First-principles data

PET-MAD-S 1.6 (machine-learned potential) run on SbAlPAs in P4̄m2, no. 115 finished: formation energy = 0.03 eV/atom